First-principles data

| compound | space group | functional | result |
|---|---|---|---|
| Zr$_4$Ti$_3$Co$_2$ | C2/m, #12 | DFT-r2SCAN | energy above hull 101 meV/atom; cohesive energy 5.22 eV/atom; states at Fermi level 0.92 per eV per atom; unenhanced Sommerfeld coefficient 19.53 mJ/(mol K²); density 6.21 g/cm³ |
| Sr$_3$Pt$_2$Ge$_2$ | Immm, #71 | DFT-r2SCAN | energy above hull 86 meV/atom; cohesive energy 4.33 eV/atom; states at Fermi level 0.66 per eV per atom; unenhanced Sommerfeld coefficient 10.85 mJ/(mol K²); density 7.14 g/cm³; formation energy with spin-orbit coupling -0.803 eV/atom |